DFT results

Task: estimate the r2SCAN result for the 151Eu Mössbauer spectrum of europium iridium silver hydride EuIrAgH6 [F-43m, #216].
Answer: isomer shift against EuF3 (Eu) -11.0 mm/s and quadrupole coupling (Eu) 0.00 mm/s